## AlB4Nb3 (space group Pmmm)
r2SCAN meta-GGA results
orbital-resolved DOS at E_F for Nb 4d (eV⁻¹ per Nb atom): 1.06
orbital-resolved DOS at E_F for Al 3p (eV⁻¹ per Al atom): 0.17
orbital-resolved DOS at E_F for B 2p (eV⁻¹ per B atom): 0.10

## CrRh3Ti4 (space group P4/mmm)
r2SCAN meta-GGA results
orbital-resolved DOS at E_F for Ti 3d (eV⁻¹ per Ti atom): 0.82
orbital-resolved DOS at E_F for Cr 3d (eV⁻¹ per Cr atom): 0.68
orbital-resolved DOS at E_F for Rh 4d (eV⁻¹ per Rh atom): 0.58